{"formula": "CaH4As2O8", "sg": "P-1", "xc": "r2SCAN+rVV10", "calculated band gap E_g [eV]": 4.8}
{"formula": "Sc₃BeC₂H₂F", "sg": "#186", "xc": "DFT-HSE06", "calculated band gap E_g [eV]": 0.8}
{"formula": "CuInSnSe₄", "sg": "#82", "measured": "CuInSnSe4 (tetragonal): band gap 0.71 eV", "xc": "DFT-r2SCAN", "calculated band gap E_g [eV]": 0.7}
{"formula": "K2DyBiS4", "sg": "P2/m", "xc": "DFT-HSE06", "remark": "4f levels left out", "calculated band gap E_g [eV]": 2.9}
{"formula": "Mg3Sc2O6", "sg": "R3m", "xc": "DSH", "calculated band gap E_g [eV]": 6.0}
{"formula": "TlTbP₂Se₆", "sg": "#4", "xc": "DFT-HSE06", "remark": "4f levels left out", "calculated band gap E_g [eV]": 2.1}
{"formula": "digallium tritelluride", "sg": "#109", "measured": "Ga2Te3 (sphalerite type, F-43m): band gap 1.1 eV", "xc": "DFT (LDA)", "calculated band gap E_g [eV]": 0.8}
{"formula": "Cd₃HgZn₂Te₆", "sg": "#156", "xc": "HISS+SOC", "calculated band gap E_g [eV]": 1.1}
{"formula": "sodium titanium disulfide", "sg": "#164", "xc": "DFT-PBEsol", "calculated band gap E_g [eV]": 0.0}
{"formula": "Rb₂Ac₂HfS₆", "sg": "#12", "xc": "DFT-HSE06", "calculated band gap E_g [eV]": 3.4}
{"formula": "V₂Sn", "sg": "#139", "xc": "DFT (LDA)", "calculated band gap E_g [eV]": 0.0}